crystal  space group  functional  total magnetic moment per formula unit [μB]
trigonal BiZnSrH  P3m1, trigonal  hybrid DFT (HSE06)  0.00
orthorhombic CoFeZr  Imma, orthorhombic  DFT (r2SCAN)  2.80
stannite CdCu2SiTe4  I-42m, tetragonal  r2SCAN+rVV10  0.00
orthorhombic PdNa2H4  Cmce, orthorhombic  r2SCAN+rVV10  0.00